Sr2AgO2F2 (I4/mmm) was studied in r²SCAN, where its average Ag Bader charge equals 0.82 e, its average Sr Bader charge equals 1.66 e, its average O Bader charge equals -1.21 e and its average F Bader charge equals -0.87 e.